Calculated properties

According to r2SCAN meta-GGA, tetragonal Cr1 Ni2 Pt1 in P4/mmm, no. 123 has a unit-cell volume (Z = 1) of 49.52 Å³.

At the DFT (PBE) level, cubic Pt (platinum) in Fm-3m, no. 225 shows a volume of the unit cell (4 atoms) of 62.55 Å³.

According to PET-MAD-S 1.6+D3(BJ) (machine-learned potential), trigonal ordered MoS$_{1.5}$Se$_{0.5}$ in P-3m1, no. 164 has a unit cell volume (12 atoms) of 222.0 Å³.

At the r2SCAN meta-GGA level, monoclinic Nb2 Ru3 Zn2 in C2/m, no. 12 shows a volume of the conventional unit cell of 212.4 Å³, a number of formula units Z of 2 and a volume per atom of 15.17 Å³.